Simulation summary

* C8H15NO2 [P-1, #2]: r2SCAN+rVV10 d_NN(H–N) 1.04 Å, d_NN(C–H) 1.09 Å, d_NN(C–O) 1.26 Å
* Nb2Co3Zn [P63/mmc]: r²SCAN first-neighbor distance r(Co–Co) 2.33 Å, d_NN(Co–Zn) 2.48 Å, d_NN(Nb–Co) 2.82 Å
* CaPd4SnP2 [P4/mmm, #123]: r²SCAN first-neighbor distance r(P–P) 2.21 Å, d_NN(Pd–P) 2.42 Å, d_NN(Pd–Sn) 2.69 Å, d_NN(Ca–Pd) 3.11 Å
* NaCuGa2Se4 [I-4, #82]: r²SCAN d_NN(Ga–Se) 2.42 Å, d_NN(Cu–Se) 2.47 Å, d_NN(Na–Se) 2.73 Å
* V2PdPt [P4/mmm, #123]: r²SCAN d_NN(Pd–Pt) 2.71 Å, first-neighbor distance r(V–V) 2.71 Å
* CaLa2Zn [P4/mmm, #123]: r²SCAN d_NN(La–Zn) 3.20 Å, first-neighbor distance r(Ca–Ca) 3.87 Å
* LaMgReO6 [P312, #149]: r²SCAN d_NN(Re–O) 1.87 Å, d_NN(Mg–O) 2.05 Å, d_NN(La–O) 2.44 Å
* double perovskite Ba2NiMoO6: r2SCAN+U d_NN(Mo–O) 1.93 Å, d_NN(Ni–O) 2.11 Å, d_NN(Ba–O) 2.85 Å
* SrMgSbF [P4/nmm]: r²SCAN d_NN(Sr–F) 2.54 Å, d_NN(Mg–Sb) 2.85 Å
* Mg3Pt2 [P-3m1]: r²SCAN d_NN(Mg–Pt) 2.68 Å
* KCoFe2Cl8 [P1, #1]: r2SCAN+U+rVV10 d_NN(Fe–Cl) 2.18 Å, d_NN(Co–Cl) 2.36 Å, d_NN(K–Cl) 3.07 Å
* RbTlHfSe3 [P21/m, #11]: r2SCAN+rVV10 d_NN(Hf–Se) 2.54 Å, d_NN(Tl–Se) 3.00 Å, d_NN(Rb–Se) 3.30 Å